GW (G0W0 from PBE) gives cubic boron nitride (under uniaxial strain of +1.2% in the [001] direction) a calculated band gap of 5.91 eV. Measurements on unstrained BN (cubic, F-43m) find a band gap of 6.4 eV.